Calculated properties

DFT (r2SCAN) predicts that ordered In0.25Al0.75P (P-43m, #215) (for T = 600 K) has a cubic forces at classical thermal displacements percent of harmonic of 22, a four phonon percent of heat carrying phonons scattering of 12 and a tunnelling percent of conductivity of 2.
r²SCAN+rVV10 predicts that CrTeS4 (P2/m) (at 600 K) has a cubic forces at classical thermal displacements percent of harmonic of 21, a four phonon percent of heat carrying phonons scattering of 8 and a tunnelling percent of conductivity of 3.
DFT (r2SCAN) gives Na2Cu2Si4O11 (P-1, #2) (for T = 600 K) a cubic forces at classical thermal displacements percent of harmonic of 20, a four phonon percent of heat carrying phonons scattering of 32 and a tunnelling percent of conductivity of 45.
DFT (r2SCAN) gives Cu3VTe3Se (R3m, #160) (for T = 600 K) a cubic forces at classical thermal displacements percent of harmonic of 28, a four phonon percent of heat carrying phonons scattering of 18 and a tunnelling percent of conductivity of 3.
r²SCAN+U gives kieserite-type CoSO4·H2O (for T = 300 K) a cubic forces at classical thermal displacements percent of harmonic of 15.